Simulation summary

Ti-Ag-In compound TiAgIn in #63 by r²SCAN (remark: metallic, and in good metals electrons carry most of the heat) => ratio of bulk modulus to shear modulus 2.43, speed of sound (longitudinal) 4.37 km s⁻¹, transverse wave speed cT 2.25 km s⁻¹, average sound speed v_avg 2.52 km s⁻¹, ΘD 283 K, κph,min 0.70 W/mK
CaHfSi2O7 in #5 by r²SCAN shifted to the HSE06 gap => long-wavelength refractive index 1.73, high-frequency relative permittivity 2.98, n(589 nm) 1.74, Δn(λ → ∞) 0.044, 589 nm birefringence 0.046, Abbe number Vd 62
Fe-Co compound Fe2Co3 in #156, Al substitutional on Fe (Al_Fe) (site 1 of 4), 25% Al by GGA-PBEsol (remark: doubtful) => mean density of states in a window of roughly ±0.4 eV centred on EF 1.263 states/eV per atom, spin polarization near the Fermi level -7.75 %, net spin magnetisation per cell 5.865 μB, maximum site-projected spin moment 1.613 μB
P4/mmm BaNb4O6(001) on Fm-3m TaN(100), fit 2 by r²SCAN+rVV10 => W_sep 1.42 J m-2, shortest nearest-neighbor distance across the interface 2.22 Å, ΔΦ (film relative to the substrate) -0.0274 eV